| Formula | Symmetry | System | Functional | Remark | Result |
|---|---|---|---|---|---|
| In2TeSe4 | #87 | antimony substituting for tellurium | r2SCAN+rVV10 with HSE06 band edges | - | ZPL for capture of a valence-band hole (initial charge state -1) 1.71 eV; Franck-Condon shift d_FC for capture of a hole by a center of charge -1 0.16 eV; luminescence peak if a centre of charge -1 captures a hole radiatively 1.55 eV; spectral width of the emission at room temperature (h⁺ capture, initial q = -1) 0.21 eV |
| α-diarsenic tritelluride | #12 | hydrogen interstitial | r2SCAN+rVV10 with HSE06 band edges | - | zero-phonon line for electron capture in charge state 0 0.53 eV |
| Zn3BeS4 | #121 | sulfur vacancy | r2SCAN with HSE06 band edges | further charges may be stable | zero-phonon line for electron capture in charge state +2 2.05 eV; Franck–Condon relaxation energy on electron trapping by the +2 charge state 0.89 eV; average vibrational quantum for electron capture by a centre of charge +2 19 meV; lower bound to the Huang-Rhys S factor for electron capture at a centre in charge state +2 47.0; classical electron capture barrier for charge state +2 0.38 eV; free-to-bound emission peak (radiative electron capture, initial q = +2) 1.17 eV |
| Ba2PtZrO6 | #225 | lanthanum substituting for barium | r2SCAN with HSE06 band edges | further charges may be stable | ZPL for capture of a valence-band hole (initial charge state 0) 2.70 eV; Franck-Condon shift d_FC for capture of a hole by a center of charge 0 0.96 eV; mean phonon energy of the q → q + 1 hole-capture transition with q = 0 77 meV; lower bound on the HR factor for hole capture at charge 0 12.5; classical barrier for nonradiative hole capture in charge state 0 0.79 eV; luminescence peak if a centre of charge 0 captures a hole radiatively 1.74 eV |
| MgBeSn2As4 | #82 | antimony substituting for tin, site 2b at 0 0 0.5 | r2SCAN+rVV10 with HSE06 band edges | - | ZPL for capture of a valence-band hole (initial charge state 0) 1.11 eV; Franck-Condon shift d_FC for capture of a hole by a center of charge 0 0.17 eV; mean phonon energy of the q → q + 1 hole-capture transition with q = 0 26 meV; lower bound on the HR factor for hole capture at charge 0 6.6; classical barrier for nonradiative hole capture in charge state 0 1.29 eV; luminescence peak if a centre of charge 0 captures a hole radiatively 0.94 eV |
| CdZn7Se8 | F-43m | Zn vacancy, site 4b at 0.5 0.5 0.5 | r2SCAN with HSE06 band edges | - | zero-phonon line for electron capture in charge state -1 1.34 eV; Franck–Condon relaxation energy on electron trapping by the -1 charge state 0.38 eV; average vibrational quantum for electron capture by a centre of charge -1 18 meV; lower bound to the Huang-Rhys S factor for electron capture at a centre in charge state -1 20.8; classical electron capture barrier for charge state -1 0.60 eV; free-to-bound emission peak (radiative electron capture, initial q = -1) 0.96 eV |
| Lu2O2(O2) | #12 | nitrogen substituting for oxygen, site 4i at 0.4 0 0.55 | r2SCAN with HSE06 band edges | - | zero-phonon line for electron capture in charge state 0 3.25 eV; Franck–Condon relaxation energy on electron trapping by the 0 charge state 1.08 eV; average vibrational quantum for electron capture by a centre of charge 0 85 meV; lower bound to the Huang-Rhys S factor for electron capture at a centre in charge state 0 12.7; classical electron capture barrier for charge state 0 1.09 eV; free-to-bound emission peak (radiative electron capture, initial q = 0) 2.17 eV |
| Mg3TeSe2 | #9 | vanadium substituting for magnesium, site 4a at 0.03 0.41 0.02 | r2SCAN+rVV10 with HSE06 band edges | - | zero-phonon line for electron capture in charge state +1 1.70 eV; Franck–Condon relaxation energy on electron trapping by the +1 charge state 0.39 eV; average vibrational quantum for electron capture by a centre of charge +1 28 meV; lower bound to the Huang-Rhys S factor for electron capture at a centre in charge state +1 14.0; classical electron capture barrier for charge state +1 1.11 eV; free-to-bound emission peak (radiative electron capture, initial q = +1) 1.31 eV |
| MgZn7Se8 | F-43m | Zr on Mg's site | DD-RSH-CAM | further charges may be stable | ZPL for capture of a valence-band hole (initial charge state +1) 1.62 eV; Franck-Condon shift d_FC for capture of a hole by a center of charge +1 0.28 eV; mean phonon energy of the q → q + 1 hole-capture transition with q = +1 29 meV; lower bound on the HR factor for hole capture at charge +1 9.8; classical barrier for nonradiative hole capture in charge state +1 1.58 eV; luminescence peak if a centre of charge +1 captures a hole radiatively 1.34 eV |
| orthorhombic barium indium oxide | - | potassium substituting for barium | r2SCAN with HSE06 band edges | further charges may be stable | zero-phonon line for electron capture in charge state 0 1.89 eV; Franck–Condon relaxation energy on electron trapping by the 0 charge state 0.74 eV; average vibrational quantum for electron capture by a centre of charge 0 43 meV; lower bound to the Huang-Rhys S factor for electron capture at a centre in charge state 0 17.2; classical electron capture barrier for charge state 0 0.45 eV; free-to-bound emission peak (radiative electron capture, initial q = 0) 1.15 eV |
| ZnBe2S3 | Fdd2 | S on Zn's site | r2SCAN with HSE06 band edges | - | ZPL for capture of a valence-band hole (initial charge state -1) 2.32 eV; Franck-Condon shift d_FC for capture of a hole by a center of charge -1 1.23 eV; mean phonon energy of the q → q + 1 hole-capture transition with q = -1 24 meV; lower bound on the HR factor for hole capture at charge -1 50.3; classical barrier for nonradiative hole capture in charge state -1 0.24 eV; luminescence peak if a centre of charge -1 captures a hole radiatively 1.09 eV |
| SrAl2S4 (strontium thioaluminate) | #70 | aluminum-on-sulfur antisite, site 32h at 0.0 0.25 0.67 | r2SCAN with HSE06 band edges | further charges may be stable | ZPL for capture of a valence-band hole (initial charge state 0) 2.50 eV; Franck-Condon shift d_FC for capture of a hole by a center of charge 0 0.57 eV; mean phonon energy of the q → q + 1 hole-capture transition with q = 0 35 meV; classical barrier for nonradiative hole capture in charge state 0 1.63 eV; luminescence peak if a centre of charge 0 captures a hole radiatively 1.93 eV; spectral width of the emission at room temperature (h⁺ capture, initial q = 0) 0.43 eV |